Within r²SCAN, Si(SeO3)2 [No. 14] (T = 600 K) is found to have an a-axis phonon thermal conductivity κ_ph of 8.1 W/(m·K), a b-direction phonon thermal conductivity k_ph of 4.1 W/(m·K) and a lattice part of the thermal conductivity along c of 6.4 W/(m·K).

MnRhTeO6 [No. 163] (T = 300 K) was studied in r2SCAN+U, where its v_median of heat carriers along the axis of largest κ equals 2.8 km/s and its median relaxation time of heat-carrying phonons along the highest-κ direction equals 9.9 ps.